{"formula": "Al2Tl", "sg": "P-3m1, trigonal", "xc": "PBEsol", "volume of the unit cell [Å³]": 62.82, "number of atoms in the cell": 3}